Calculated properties

Task: estimate the HSE06 with spin–orbit coupling result for Ba<sub>4</sub>RhSbO<sub>8</sub> [Cmmm, No. 65].
Answer: undoped Seebeck coefficient with scattering by density of states (900 K) -1073 μV/K

Task: estimate the r²SCAN with spin–orbit coupling result for Ba<sub>2</sub>Cu<sub>2</sub>ThS<sub>5</sub> [C2/m, No. 12] (remark: The undoped crystal's own electrons and holes change the coefficient by 10 μV/K or more up to 10¹⁸ per cm³ at 900 K, and the second set's often at heavier doping and lower temperature too. Those values hang on the gap, and on giving electrons and holes the same relaxation time. r2SCAN usually makes a gap too narrow).
Answer: undoped Seebeck coefficient with scattering by density of states (600 K) -863 μV/K and undoped Seebeck coefficient with scattering by density of states (900 K) -602 μV/K

Q: What does r²SCAN with spin–orbit coupling give for La2CuAlS5 [Cmc21]?
A: The undoped Seebeck coefficient with scattering by density of states (900 K) is -553 μV/K.

Task: estimate the r²SCAN with spin–orbit coupling result for MgNi<sub>2</sub>H<sub>3</sub> [Cmce, No. 64] (remark: The undoped crystal's own electrons and holes change the coefficient by 10 μV/K or more up to 10²⁰ per cm³ at 300 K, up to 10²¹ at 600 K and up to 10²¹ at 900 K, and the second set's often at heavier doping and lower temperature too. Those values hang on the overlap, and on giving electrons and holes the same relaxation time. r2SCAN can close a real gap).
Answer: undoped Seebeck coefficient with scattering by density of states (300 K) -16 μV/K, undoped Seebeck coefficient with scattering by density of states (600 K) -32 μV/K and undoped Seebeck coefficient with scattering by density of states (900 K) -46 μV/K